[HISS] CoGa2Se4 (#121): net moment per formula unit = 0.00 μB
[r²SCAN+rVV10] CsRbSnI6 (#90): total magnetic moment = 0.00 μB per formula unit
[DFT (PBE)] Ru6Rh7Co (#156) (remark: another spin order may be lower): total magnetization = 1.55 μB per formula unit
[HSE06 hybrid DFT] Co2Ir (I4/mcm) (remark: another spin order may be lower): magnetic moment per formula unit = 5.29 μB
[rev-vdW-DF2] CrPtSe4 (#164) (remark: another spin order may be lower): net magnetic moment = 2.39 μB/formula unit
[r2SCAN meta-GGA] Fe6SeO12 (#148): net magnetic moment = 0.00 μB per formula unit
[r2SCAN meta-GGA] La12Ru36Si23N (P-6m2): net magnetic moment = 0.00 μB per formula unit
[DFT (PBE)] PtHg (P4/mmm): total magnetization = 0.00 μB per formula unit
[r2SCAN meta-GGA] SrBr2 (#62): total magnetic moment = 0.00 μB per formula unit
[DFT (PBEsol)] MgBe3Si4N8 (#4): magnetic moment = 0.00 μB per formula unit
[r2SCAN meta-GGA] SrCaMgP2 (#36): total spin moment = 0.00 μB/formula unit
[PBE+U] Rb4VSbO5 (#8): total magnetic moment = 0.00 μB/formula unit